Simulation summary

Be2 Se3 Zn1 [Cc] by DD-RSH-CAM with spin-orbit coupling => theoretical bandgap energy 3.81 eV
In1 Sc1 Se3 Zn1 [Cmcm], (010) plane strained biaxially by +2% by r2SCANh => theoretical bandgap energy 1.94 eV
Ba1 Ca2 Pt1 Y1 [P4/mmm] by HSE06 => theoretical bandgap energy 0.00 eV
W4TaN5 [P-6m2] by PBEsol => theoretical bandgap energy 0.00 eV
Br2 Cl1 Cu1 K2 [Cmcm] by HSE06 => theoretical bandgap energy 3.26 eV
Ce1 La1 N4 Ta1 [Cmcm] by r2SCAN => theoretical bandgap energy 0.55 eV
LaGaN2 [P3121], -1.2% uniaxial strain along [0001] by DD-r2SCANH => theoretical bandgap energy 4.06 eV
Ge1 Si3 [R-3] by PBEsol => theoretical bandgap energy 0.00 eV